Crystal & Symmetry & System & Functional & Remark & Result \\
\hline
CeCr$_{3}$(BO$_{3}$)$_{4}$ & R32, rhombohedral & - & r2SCAN+U shifted to the HSE06 gap & - & ordinary index n$_{o}$ at 589 nm (E ⊥ c) 1.94; index of refraction along c at a wavelength of 589 nm 1.86 \\
Bi$_{4}$GeTe$_{7}$ & P$\bar{3}$m1, trigonal & neutral tellurium vacancy, at the Te-rich extreme & r2SCAN+D4 & - & formation enthalpy 1.56 eV \\
strontium selenite & P2$_{1}$/m, monoclinic & lithium on the strontium site & r2SCAN with HSE06 band edges & further charges may be stable & number of unpaired spins in charge state 0 1; number of unpaired spins in charge state -1 0.00 \\
SrMn2(P2O7)2 & P-1 & at 300 K & r2SCAN+U & - & frequency below which phonons contribute 50% of κ$_{L}$ in 100 nm grains 90 cm-1; frequency below which phonons contribute 90% of κ$_{L}$ in 100 nm grains 349 cm-1 \\
In$_{3}$AlAs$_{4}$ & P$\bar{4}$3m, cubic & - & DFT-r2SCAN & - & temperature coefficient of the valence band edge at 300 K (fixed lattice) 0.15 meV/K; zero-point renormalization of the valence band maximum at fixed lattice parameters 22 meV; phonon-induced shift of the valence band top at T = 300 K in a fixed cell 56 meV \\
Mn$_{9}$(PO$_{4}$)$_{8}$ & P$\bar{1}$, triclinic & - & DFT-HSE06 & - & computed direct band gap 0.55 eV \\
Rb2TeI6 & Fm-3m & - & DFT (LDA) & - & a-axis length 11.261 angstrom \\
apatite-type Eu$_{5}$(PO$_{4}$)$_{3}$Cl & - & - & DFT-r2SCAN & - & volume magnetization μ$_{0M}$ 1.35 T \\
Ga$_{3}$PAsSb & Cm, monoclinic & - & DFT-PBEsol & - & directional harmonic mean hole mass ⟨1/m$_{h}$*⟩⁻¹ 0.073 m_0; G$_{H}$ 41.04 GPa; polycrystalline Young's modulus (Hill) 102.1 GPa; ν (Hill average) 0.244; hardness (Vickers, empirical estimate) 6.196 GPa \\
KAgFe$_{2}$I$_{8}$ & P$\bar{3}$, trigonal & - & r2SCAN+U+rVV10 & - & EFG V$_{zz}$ (K) -0.054 ×10²¹ V/m²; η of the EFG at K 0.57; modulus of the potassium nuclear quadrupole coupling e²Qq/h 0.078 MHz; highest K NQR frequency 0.041 MHz; EFG V$_{zz}$ (Ag) -0.68 ×10²¹ V/m²; η of the EFG at Ag 0.17 \\
Tl(0001) on OsB2(110) (ruthenium diboride structure) & - & - & r2SCAN+rVV10 & - & W$_{sep}$ 1.42 J/m²; work of adhesion (lesser of the work of separation and twice the metal surface energy) 0.94 J/m²; Young's contact angle 0 degrees; interface spacing 2.39 angstrom \\
spinel CuCr$_{2}$Te$_{4}$ & - & - & r2SCAN+rVV10 & - & computed SOC-corrected band gap 0.00 eV \\
batisite (Na$_{2}$BaTi$_{2}$Si$_{4}$O$_{14}$) & Ima2, orthorhombic & - & DFT-HSE06 & - & computed bandgap 5.33 eV \\
CaB$_{2}$O(OH)$_{6}$·2H$_{2}$O & P$\bar{1}$, triclinic & neutral hydrogen vacancy, under H-rich conditions, 2i site with fractional coordinates 0.4, 0.42, 0.45 & r2SCAN+rVV10 & - & unrelaxed defect formation energy 3.06 eV; net magnetic moment change Δμ 1 μB \\
Pt(001) on ZrO2(001) (baddeleyite structure) & - & - & r2SCAN+rVV10 & this method failed a lab check: a work of adhesion's change between two substrates & W$_{sep}$ 1.50 J/m²; work of adhesion (lesser of the work of separation and twice the metal surface energy) 1.50 J/m²; Young's contact angle 114 degrees \\
lithium orthotellurate & R$\bar{3}$, rhombohedral & - & DFT-r2SCAN & - & convex hull distance ΔE$_{hull}$ 0.0 meV/atom; crystal binding energy relative to isolated atoms 4.17 eV atom⁻¹; ρ 3.53 g/cc; formation energy with SOC -1.956 eV atom⁻¹ \\